Calculated properties

Cd5SSe3Te in R3m / Stillinger-Weber (force field) (remark: without LO-TO splitting) / highest-frequency Γ mode without LO–TO splitting 351 cm⁻¹